Simulation summary

Q: What does r2SCAN+rVV10 give for an isolated Ir solute atom in 1T-PtTe<sub>2</sub> (remark: it replaces Pt)?
A: The solution enthalpy at the solid solubility limit is -0.01 eV and the ΔV is 0.2 Å³ per solute atom.

Task: estimate the DFT-r2SCAN result for an isolated Ta solute atom in orthorhombic ordered TiGe<sub>0.25</sub>Si<sub>1.75</sub> in No. 24 (remark: it replaces Ti).
Answer: solution enthalpy at the solid solubility limit -0.12 eV and ΔV 0.9 Å³ per solute atom